Mg60Ni21Al19 glass by r²SCAN (remark: a learned potential made the glass) → harmonic specific heat at 100 K 0.416 J g⁻¹ K⁻¹, harmonic specific heat at 150 K 0.565 J g⁻¹ K⁻¹, harmonic specific heat at 200 K 0.643 J g⁻¹ K⁻¹, harmonic specific heat at 250 K 0.686 J g⁻¹ K⁻¹, harmonic specific heat at 300 K 0.712 J g⁻¹ K⁻¹, harmonic specific heat at 400 K 0.740 J g⁻¹ K⁻¹
NaCl-type CsI by r2SCAN+rVV10 → calculated E_g^dir 4.45 eV [lab value: CsI (Pm-3m): band gap = 6.2 eV]
Hf2FeRh in P4/mmm by PBEsol+SOC → net magnetization 0.17 μB/atom
AuP2 in C2/c, monoclinic by r²SCAN → DOS at E_F with SOC 0.39 per eV per atom
Y2HfN3 in I4/mmm, tetragonal by r²SCAN → V/N 13.5 Å^3/atom
RuCo2NiAl2 in P3m1, at 7.5 GPa by HSE06 → V/N 11.8 Å^3/atom
HfZrCoNi in F-43m, cubic by r²SCAN → size of the spin moment per hafnium atom with spin-orbit interaction included 0.17 μB, size of the spin moment per zirconium atom with spin-orbit interaction included 0.18 μB, size of the spin moment per cobalt atom with spin-orbit interaction included 1.44 μB, size of the spin moment per nickel atom with spin-orbit interaction included 0.41 μB, total spin magnetic moment with spin-orbit coupling 0.32 μB per formula unit
KCdMnCl6 in C2/c, monoclinic by r2SCAN+U+rVV10 → mean net atomic charge of K from Bader analysis 0.88 e, mean net atomic charge of Cd from Bader analysis 1.23 e, mean net atomic charge of Mn from Bader analysis 1.62 e, mean net atomic charge of Cl from Bader analysis -0.62 e